Calculated properties

When cubic perovskite barium iridium trioxide is calculated with rev-vdW-DF2, the formation energy is -1.7 eV/atom.
We ran r2SCAN+rVV10 on I8La2Pb (C2/m) and found that its formation energy is -1.5 eV/atom.
We ran DFT-r2SCAN on InNb6V (Pm-3) and found that its formation energy is 0.0 eV/atom.
We ran r2SCAN+rVV10 on BrCoSe (Pmmn) and found that its formation energy is -0.5 eV/atom.